Computed values

* AgPdSn2 (space group P-3m1): optB86b-vdW E_f -0.27 eV atom⁻¹
* CuRuTi2 (space group P4/mmm): DFT (LDA) lowest ω_opt(Γ) (< 0 if imaginary) 150.0 cm-1